{"compound": "Al8V5", "space_group": "Fmm2, #42", "method": "DFT (r2SCAN)", "cohesive energy [eV per atom]": 4.31, "DOS at the Fermi level [per eV per atom]": 0.23, "bare linear specific-heat coefficient γ_b [mJ/(mol K²)]": 7.2, "mass density [g/cm³]": 3.98, "experiment": "Al8V5 (I-43m): density = 4.004 g/cm³ (X-ray)"}
{"compound": "As2MgNi2Pu", "space_group": "P-3m1, #164", "method": "DFT (r2SCAN)", "cohesive energy [eV per atom]": 4.08, "DOS at the Fermi level [per eV per atom]": 0.74, "bare linear specific-heat coefficient γ_b [mJ/(mol K²)]": 10.38, "mass density [g/cm³]": 9.01, "SOC-corrected formation energy [eV per atom]": -0.738}
{"compound": "Am2O2Se", "space_group": "P-3m1, #164", "method": "DFT (r2SCAN)", "cohesive energy [eV per atom]": 5.42, "DOS at the Fermi level [per eV per atom]": 0.56, "bare linear specific-heat coefficient γ_b [mJ/(mol K²)]": 6.55, "mass density [g/cm³]": 10.56, "SOC-corrected formation energy [eV per atom]": -2.919}
{"compound": "In6Ni", "space_group": "P4/mmm, #123", "method": "DFT (r2SCAN)", "cohesive energy [eV per atom]": 2.75, "DOS at the Fermi level [per eV per atom]": 0.48, "bare linear specific-heat coefficient γ_b [mJ/(mol K²)]": 7.98, "mass density [g/cm³]": 7.59}
{"compound": "Al2GaV5", "space_group": "I4/mmm, #139", "method": "DFT (r2SCAN)", "cohesive energy [eV per atom]": 4.40, "DOS at the Fermi level [per eV per atom]": 0.85, "bare linear specific-heat coefficient γ_b [mJ/(mol K²)]": 15.92, "mass density [g/cm³]": 5.62}
{"compound": "ordered Ta0.25Nb0.75Mn2", "space_group": "P1, #1", "method": "DFT (r2SCAN)", "cohesive energy [eV per atom]": 4.46, "DOS at the Fermi level [per eV per atom]": 0.79, "bare linear specific-heat coefficient γ_b [mJ/(mol K²)]": 5.58, "mass density [g/cm³]": 8.56, "SOC-corrected formation energy [eV per atom]": -0.039}
{"compound": "CuHf4NiP2", "space_group": "Pm, #6", "method": "DFT (r2SCAN)", "cohesive energy [eV per atom]": 6.04, "DOS at the Fermi level [per eV per atom]": 0.62, "bare linear specific-heat coefficient γ_b [mJ/(mol K²)]": 11.68, "mass density [g/cm³]": 11.47, "SOC-corrected formation energy [eV per atom]": -0.949}
{"compound": "Cr5Rh6Pt", "space_group": "Immm", "method": "DFT (r2SCAN)", "cohesive energy [eV per atom]": 4.83, "DOS at the Fermi level [per eV per atom]": 0.80, "bare linear specific-heat coefficient γ_b [mJ/(mol K²)]": 22.7, "mass density [g/cm³]": 10.83, "SOC-corrected formation energy [eV per atom]": -0.182}